Calculated properties

Compound, Symmetry, Method, Remark, Result
FeMn₇, "Fm3̄m, No. 225", DFT-r2SCAN, -, total spin moment 10.95 μB/formula unit
Ni₂Ta₃Th, "P6/mmm, No. 191", DFT-r2SCAN, -, total spin moment per formula unit 0.00 μB
full-Heusler InMnCu₂, -, r2SCAN+D4, -, total spin moment per formula unit 4.01 μB
YBi2Te, P4/nmm, r2SCAN+rVV10, -, total magnetization per formula unit 0.00 Bohr magnetons
In₅AlMn₂Ba₂, "I4/mmm, No. 139", DFT-r2SCAN, not the ground state, magnetic moment 3.46 μB per formula unit
TiMn8Ni9Al18, C2/m, DFT-r2SCAN, -, total magnetic moment 22.40 μB/formula unit
Sc₂Sr₃O₅Cl₂, "I4/mmm, No. 139", r2SCAN+rVV10, -, net magnetic moment 0.00 μB/formula unit
RhNiTa₆, "Pm3̄, No. 200", DFT-r2SCAN, -, total spin moment 0.00 μB per formula unit